First-principles data

r2SCAN run on Ti₄ON₃ (space group Pm3̄m, No. 221) finished: mean on site force constant (Ti) = 164 N/m, mean on site force constant (O) = 194 N/m, mean on site force constant (N) = 227 N/m
r2SCAN run on TaRhGe (space group Pnma, No. 62) finished: mean on site force constant (Ta) = 172 N/m, mean on site force constant (Rh) = 212 N/m, mean on site force constant (Ge) = 241 N/m
r2SCAN+rVV10 run on K2Cd(SeCN)4·2H2O (space group C2/c) finished: mean on site force constant (Se) = 168 N/m
r2SCAN run on potassium metaborate (space group R3̄c, No. 167) finished: mean on site force constant (K) = 48 N/m, mean on site force constant (B) = 648 N/m, mean on site force constant (O) = 380 N/m
r2SCAN+rVV10 run on Cs₃RhO₃ (space group Cmcm, No. 63) finished: mean on site force constant (Cs) = 41 N/m, mean on site force constant (Rh) = 459 N/m, mean on site force constant (O) = 159 N/m
r2SCAN run on BiCd2SbO6 (space group R3) finished: mean on site force constant (Bi) = 180 N/m, mean on site force constant (Cd) = 134 N/m, mean on site force constant (Sb) = 509 N/m, mean on site force constant (O) = 165 N/m
r2SCAN run on titanium trialuminide (space group I4/mmm, No. 139) finished: mean on site force constant (Ti) = 187 N/m, mean on site force constant (Al) = 126 N/m
r2SCAN run on scheelite-type calcium selenate finished: mean on site force constant (Ca) = 102 N/m, mean on site force constant (Se) = 934 N/m, mean on site force constant (O) = 267 N/m
r2SCAN run on Y₂GeO₄(CO₃) (space group P1̄, No. 2) finished: mean on site force constant (Y) = 218 N/m, mean on site force constant (Ge) = 613 N/m, mean on site force constant (C) = 877 N/m, mean on site force constant (O) = 310 N/m
r2SCAN run on MgZnS2 (space group Pmc21) finished: mean on site force constant (Mg) = 117 N/m, mean on site force constant (Zn) = 105 N/m, mean on site force constant (S) = 140 N/m